Simulation summary

* YCu10Zn2 [Fmmm]: DFT-r2SCAN unscreened free-electron (Drude) plasma energy 5.40 eV, lowest unscreened intraband plasma energy over electric-field directions 4.59 eV, energy of the lowest plasmon mode 12.25 eV, plasmonic quality factor −ε1/ε2 at 633 nm 1.3, total solar absorptance of an opaque surface 25 %, VLT (10 nm film) 32 %
* C36 Cr2Ti [#194]: DFT-r2SCAN unscreened free-electron (Drude) plasma energy 3.37 eV, lowest unscreened intraband plasma energy over electric-field directions 3.01 eV, energy of the lowest plasmon mode 10.28 eV, plasmonic quality factor −ε1/ε2 at 633 nm 0.11, total solar absorptance of an opaque surface 36 %, VLT (10 nm film) 12 %
* BiGa5In5 [#187]: DFT-r2SCAN unscreened free-electron (Drude) plasma energy 6.19 eV, lowest unscreened intraband plasma energy over electric-field directions 5.01 eV, energy of the lowest plasmon mode 12.14 eV, plasmonic quality factor −ε1/ε2 at 633 nm 1.2, total solar absorptance of an opaque surface 18 %, VLT (10 nm film) 11 %
* PtNi9Ti2 [#123]: DFT-r2SCAN unscreened free-electron (Drude) plasma energy 3.43 eV, lowest unscreened intraband plasma energy over electric-field directions 1.82 eV, plasmonic quality factor −ε1/ε2 at 633 nm 0.01, total solar absorptance of an opaque surface 34 %, VLT (10 nm film) 12 %, width of the hyperbolic region 0.00 eV
* Ca3Pd8Ga [R3m]: DFT-r2SCAN unscreened free-electron (Drude) plasma energy 3.24 eV, lowest unscreened intraband plasma energy over electric-field directions 2.99 eV, energy of the lowest plasmon mode 9.28 eV, plasmonic quality factor −ε1/ε2 at 633 nm 0.36, total solar absorptance of an opaque surface 38 %, VLT (10 nm film) 27 %
* IrU2C2 [#139]: DFT-r2SCAN unscreened free-electron (Drude) plasma energy 2.88 eV, lowest unscreened intraband plasma energy over electric-field directions 1.69 eV, energy of the lowest plasmon mode 16.71 eV, total solar absorptance of an opaque surface 44 %, VLT (10 nm film) 23 %, width of the hyperbolic region 0.00 eV
* Sn2AuMn [#164]: DFT-r2SCAN unscreened free-electron (Drude) plasma energy 5.10 eV, lowest unscreened intraband plasma energy over electric-field directions 4.20 eV, energy of the lowest plasmon mode 13.63 eV, plasmonic quality factor −ε1/ε2 at 633 nm 0.61, total solar absorptance of an opaque surface 30 %, VLT (10 nm film) 17 %
* AlHf4Ge7 [#119]: DFT-r2SCAN unscreened free-electron (Drude) plasma energy 2.81 eV, lowest unscreened intraband plasma energy over electric-field directions 1.86 eV, energy of the lowest plasmon mode 18.28 eV, total solar absorptance of an opaque surface 42 %, VLT (10 nm film) 15 %, width of the hyperbolic region 0.00 eV
* InRh5Ti4 [#123]: DFT-r2SCAN unscreened free-electron (Drude) plasma energy 4.02 eV, lowest unscreened intraband plasma energy over electric-field directions 3.67 eV, energy of the lowest plasmon mode 11.66 eV, total solar absorptance of an opaque surface 44 %, VLT (10 nm film) 25 %, width of the hyperbolic region 0.00 eV
* W2P3 [#12]: DFT-r2SCAN unscreened free-electron (Drude) plasma energy 2.89 eV, lowest unscreened intraband plasma energy over electric-field directions 2.10 eV, energy of the lowest plasmon mode 22.67 eV, total solar absorptance of an opaque surface 52 %, VLT (10 nm film) 29 %, width of the hyperbolic region 0.00 eV
* CuNi2Hf [#59]: DFT-r2SCAN unscreened free-electron (Drude) plasma energy 4.50 eV, lowest unscreened intraband plasma energy over electric-field directions 3.33 eV, energy of the lowest plasmon mode 15.10 eV, total solar absorptance of an opaque surface 42 %, VLT (10 nm film) 21 %, width of the hyperbolic region 0.00 eV
* Y8PSe3S4 [R-3m]: DFT-r2SCAN unscreened free-electron (Drude) plasma energy 3.84 eV, lowest unscreened intraband plasma energy over electric-field directions 3.60 eV, energy of the lowest plasmon mode 17.31 eV, plasmonic quality factor −ε1/ε2 at 633 nm 1.3, total solar absorptance of an opaque surface 39 %, VLT (10 nm film) 71 %
* GaTaSe2 [P-6m2]: DFT-r2SCAN unscreened free-electron (Drude) plasma energy 3.41 eV, lowest unscreened intraband plasma energy over electric-field directions 3.03 eV, energy of the lowest plasmon mode 19.81 eV, total solar absorptance of an opaque surface 57 %, VLT (10 nm film) 42 %, width of the hyperbolic region 0.00 eV
* Al12Ga3Ag [#123]: DFT-r2SCAN unscreened free-electron (Drude) plasma energy 9.13 eV, lowest unscreened intraband plasma energy over electric-field directions 7.35 eV, energy of the lowest plasmon mode 15.08 eV, plasmonic quality factor −ε1/ε2 at 633 nm 3.6, total solar absorptance of an opaque surface 7 %, VLT (10 nm film) 10 %
* Zn3Ag8Ba3 [#71]: DFT-r2SCAN unscreened free-electron (Drude) plasma energy 3.60 eV, lowest unscreened intraband plasma energy over electric-field directions 3.05 eV, energy of the lowest plasmon mode 7.72 eV, plasmonic quality factor −ε1/ε2 at 633 nm 0.76, total solar absorptance of an opaque surface 32 %, VLT (10 nm film) 33 %
* Ru4NbTa5 [#12]: DFT-r2SCAN unscreened free-electron (Drude) plasma energy 3.61 eV, lowest unscreened intraband plasma energy over electric-field directions 2.92 eV, energy of the lowest plasmon mode 15.96 eV, total solar absorptance of an opaque surface 38 %, VLT (10 nm film) 13 %, width of the hyperbolic region 0.00 eV
* Zn2Cu3Pt3 [#47]: DFT-r2SCAN unscreened free-electron (Drude) plasma energy 6.12 eV, lowest unscreened intraband plasma energy over electric-field directions 5.53 eV, plasmonic quality factor −ε1/ε2 at 633 nm 0.41, total solar absorptance of an opaque surface 33 %, VLT (10 nm film) 25 %, width of the hyperbolic region 0.00 eV
* GaRu4Zr3 [#123]: DFT-r2SCAN unscreened free-electron (Drude) plasma energy 4.38 eV, lowest unscreened intraband plasma energy over electric-field directions 3.47 eV, energy of the lowest plasmon mode 12.25 eV, total solar absorptance of an opaque surface 47 %, VLT (10 nm film) 19 %, width of the hyperbolic region 0.00 eV
* DyPd2In [Fm-3m]: DFT-r2SCAN unscreened free-electron (Drude) plasma energy 5.93 eV, energy of the lowest plasmon mode 12.20 eV, plasmonic quality factor −ε1/ε2 at 633 nm 1.5, total solar absorptance of an opaque surface 33 %, VLT (10 nm film) 61 %, average interband ε₂ between 800 and 2500 nm 34
* AlY2Se [#63]: DFT-r2SCAN unscreened free-electron (Drude) plasma energy 3.00 eV, lowest unscreened intraband plasma energy over electric-field directions 2.29 eV, energy of the lowest plasmon mode 14.83 eV, plasmonic quality factor −ε1/ε2 at 633 nm 0.01, total solar absorptance of an opaque surface 52 %, VLT (10 nm film) 43 %
* TaAlGe [Fdd2]: DFT-r2SCAN unscreened free-electron (Drude) plasma energy 4.37 eV, lowest unscreened intraband plasma energy over electric-field directions 4.32 eV, energy of the lowest plasmon mode 19.10 eV, total solar absorptance of an opaque surface 51 %, VLT (10 nm film) 25 %, width of the hyperbolic region 0.00 eV
* SnRh6Mg5 [#65]: DFT-r2SCAN unscreened free-electron (Drude) plasma energy 5.65 eV, lowest unscreened intraband plasma energy over electric-field directions 5.51 eV, energy of the lowest plasmon mode 16.09 eV, plasmonic quality factor −ε1/ε2 at 633 nm 0.33, total solar absorptance of an opaque surface 37 %, VLT (10 nm film) 31 %
* Al4Pt3Ni [#146]: DFT-r2SCAN unscreened free-electron (Drude) plasma energy 2.65 eV, lowest unscreened intraband plasma energy over electric-field directions 2.60 eV, energy of the lowest plasmon mode 21.21 eV, total solar absorptance of an opaque surface 46 %, VLT (10 nm film) 27 %, width of the hyperbolic region 0.00 eV
* Sr2Ag3ZnGa4 [P-4m2]: DFT-r2SCAN unscreened free-electron (Drude) plasma energy 5.44 eV, lowest unscreened intraband plasma energy over electric-field directions 3.99 eV, energy of the lowest plasmon mode 11.64 eV, plasmonic quality factor −ε1/ε2 at 633 nm 1.0, total solar absorptance of an opaque surface 29 %, VLT (10 nm film) 33 %